Calculated properties

normal spinel Mg2SnO4
functional: r²SCAN
ΔE_f: -2.47 eV per atom

cubic RbMgH3
functional: r²SCAN
ΔE_f: -0.33 eV per atom

CoNiAl2 in Fm-3m
functional: r²SCAN
ΔE_f: -0.61 eV per atom

Na2MgSiS4 in C2
functional: r2SCAN+rVV10
ΔE_f: -1.29 eV per atom